First-principles data

r2SCAN+U run on Ge3Li2NiO8 (P4332) finished: absolute value of the nuclear quadrupole coupling constant of nickel = 2.36 MHz, highest pure quadrupole resonance frequency of nickel = 1.18 MHz, principal component of the electric field gradient at the germanium site = -2.92 ×10²¹ V/m², asymmetry parameter of the electric field gradient at Ge = 0.87, absolute value of the nuclear quadrupole coupling constant of germanium = 13.8 MHz, highest pure quadrupole resonance frequency of germanium = 2.16 MHz
r2SCAN + spin-orbit coupling run on ClNdO (P4/nmm), electron carriers finished: thermoelectric power at 900 K and a carrier density of 1e+18 cm⁻³ = -563 uV/K, thermoelectric power at 900 K and a carrier density of 1e+19 cm⁻³ = -367 uV/K, thermoelectric power at 900 K and a carrier density of 1e+20 cm⁻³ = -187 uV/K, thermoelectric power at 900 K and a carrier density of 1e+21 cm⁻³ = -113 uV/K
PBEsol run on MgCu4Zn2Ga (P4/mmm) finished: frequency of the lowest Γ-point optical mode (negative values denote imaginary frequencies) = 39.87 cm⁻¹
HSE06 run on Al2Ga2NP3 (Cm), -1% isotropic strain within the (100) plane finished: lattice parameter along the a axis = 12.27 Å, unit-cell parameter b = 3.626 Å, unit cell dimension c = 6.306 Å, ρ = 3.615 g/cc, mean NN distance = 2.135 Å, minimum first-shell coordination distance d_min of Al = 1.931 Å
r2SCAN run on SrTa2Ir2 (I4/mmm) finished: per-atom electron population of the occupied Ta(5d) states = 4.0, DOS-weighted average of E − EF over occupied Ta 5d states = -2.94 eV, per-atom electron population of the occupied Ir(5d) states = 7.9, DOS-weighted average of E − EF over occupied Ir 5d states = -3.73 eV
r2SCAN+rVV10 run on MgCd2ZnSe4 (I-4) finished: Pugh ratio (K/G) = 3.11, P-wave velocity VP = 4.00 km/s, shear-wave speed cs = 1.90 km/s, mean acoustic wave velocity = 2.14 km/s, Debye temperature θD = 214 K, glass limit of κ_lat = 0.49 W/(m K)
Boltzmann equation in r2SCAN run on F6K2Ti (P-3m1) finished: average frequency-normalised phonon linewidth at 300 K (Boltzmann transport, r2SCAN) = 8.49 %
r2SCAN run on MgO3Sn (R3c), temperature: 600 K finished: cubic-to-harmonic force ratio in percent at classical thermal displacements = 20, percentage contribution of four-phonon processes to the scattering of heat-carrying phonons = 6, percent of lattice heat conduction due to interband phonon tunneling = 6
r2SCAN+U run on CuO10Te2V2 (P-1) finished: absolute value of the nuclear quadrupole coupling constant of vanadium = 5.66 MHz, highest pure quadrupole resonance frequency of vanadium = 1.19 MHz, principal component of the electric field gradient at the tellurium site = -47.5 ×10²¹ V/m², asymmetry parameter of the electric field gradient at Te = 0.24
r2SCAN run on Ba7Na3Rh2 (Cmmm) finished: average Bader charge of Na = -0.53 e, average Bader charge of Ba = 0.78 e, average Bader charge of Rh = -1.95 e
r2SCAN+U run on Sr2FeGe2O7 (P21212) finished: electron mass parallel to the b-axis = 0.44 mₑ, electron effective mass along [001] = 0.45 mₑ, electron effective mass me* along the a direction = 0.45 mₑ
r2SCAN run on C2CuSTi4 (P-6m2) finished: enthalpy of formation = -0.9 eV per atom
r2SCAN run on BeCdO2 (I-42d), at a pressure of 3 GPa finished: static k value = 11
r2SCAN run on Fe2Pd5Cu (I4/mmm) finished: principal component of the electric field gradient at the iron site = -1.80 ×10²¹ V/m², asymmetry parameter of the electric field gradient at Fe = 0.96, principal component of the electric field gradient at the copper site = -2.75 ×10²¹ V/m², asymmetry parameter of the electric field gradient at Cu = 0.00, absolute value of the nuclear quadrupole coupling constant of copper = 14.6 MHz, highest pure quadrupole resonance frequency of copper = 7.32 MHz
PBEsol run on skutterudite CeFe4P12 finished: G_iso = 143 GPa, E_iso = 338 GPa, orientation-averaged Poisson's ratio = 0.184, elastic tensor component C11 = 385 GPa, elastic tensor component C12 = 74.6 GPa, elastic tensor component C13 = 74.6 GPa
r2SCAN run on Mg2CdSe3 (Cmc21), (100) surface finished: surface energy γ = 0.4 J/m²